Simulation summary

We ran r2SCAN+U on Ba3Fe2O8 (space group C2/m) and found that its total spin moment per formula unit is 0.00 μB. We ran DFT (r2SCAN) on Ba3HfSn2O9 (barium hafnium tin oxide) (space group P-3m1) and found that its total spin moment per formula unit is 0.00 μB. We ran rev-vdW-DF2 on LaS3 (lanthanum sulfide) (space group Cmcm) and found that its total spin moment per formula unit is 0.00 μB. When GdTa7O19 (gadolinium tantalum oxide) (space group P-6c2) is calculated with DFT (r2SCAN) (remark: the magnetic order is undecided), the total spin moment per formula unit is 7.00 μB. When α-silver gallium oxide is calculated with hybrid DFT (HSE06), the total spin moment per formula unit is 0.00 μB. When the Ti-Ta-Nb compound Ti5Ta2Nb5 (space group C2/m) is calculated with DFT (r2SCAN), the total spin moment per formula unit is 0.00 μB. We ran DFT (r2SCAN) on Zr6FeSb2 (zirconium iron antimonide) (space group P-62m) and found that its total spin moment per formula unit is 0.00 μB. We ran DFT (r2SCAN) on Ni4KTe2Se (space group P4/mmm) and found that its total spin moment per formula unit is 0.00 μB. We ran N12 on the Ru-Rh-Co compound Ru3Rh2Co2 (space group C2/m) (remark: another spin order may be lower) and found that its total spin moment per formula unit is 1.93 μB. When the Sc-Ru-Cd compound Sc2RuCd (space group P4/mmm) is calculated with DFT (r2SCAN), the total spin moment per formula unit is 0.00 μB. We ran DFT (r2SCAN) on ThSn2O6 (thorium tin oxide) (space group Pca21) and found that its total spin moment per formula unit is 0.00 μB. When the Cu-Co compound Cu8Co (space group I4/mmm) is calculated with hybrid DFT (HSE06) (remark: other calculations of this phase find no net moment), the total spin moment per formula unit is 1.90 μB. When Fr2AmO4 (francium americium oxide) (space group I4/mmm) is calculated with DFT (r2SCAN), the total spin moment per formula unit is 0.00 μB. When Cr2Ta3O12 (space group P2/c) is calculated with DFT (r2SCAN), the total spin moment per formula unit is 3.00 μB. We ran DFT (r2SCAN) on NiFeYBaO5 (space group P4mm) (remark: another spin order may be lower) and found that its total spin moment per formula unit is 6.62 μB. We ran r2SCAN+rVV10 on Mg8Ru5Os3B32 (space group Pmm2) and found that its total spin moment per formula unit is 0.00 μB. We ran DFT (PBEsol) on CsVBr3 (cesium vanadium bromide) (space group P63/mmc) (remark: other calculations of this phase find no net moment) and found that its total spin moment per formula unit is 3.00 μB. When TiV3O8 (titanium vanadium oxide) (space group Cm) is calculated with DFT (r2SCAN), the total spin moment per formula unit is 3.0 μB. We ran DFT (r2SCAN) on K2PuCl6 (potassium plutonium chloride) (space group C2/m) and found that its total spin moment per formula unit is 4.00 μB. When AlB2-type titanium diboride (space group P6/mmm) is calculated with DFT (r2SCAN), the total spin moment per formula unit is 0.00 μB. We ran DFT (r2SCAN) on ZrTiVS6 (space group Cm) (remark: another spin order may be lower) and found that its total spin moment per formula unit is 1.00 μB. We ran r2SCAN+rVV10 on Sc3SbTe3 (space group I4132) and found that its total spin moment per formula unit is 0.00 μB. We ran DFT (LDA) on Mn6Hg2CN (space group P4/mmm) (remark: another spin order may be lower) and found that its total spin moment per formula unit is 17.03 μB. We ran r2SCAN+SOC on the Sc-Ti-Ir compound Sc2Ti3Ir (space group R-3m) (remark: another spin order may be lower) and found that its total spin moment per formula unit is 4.10 μB.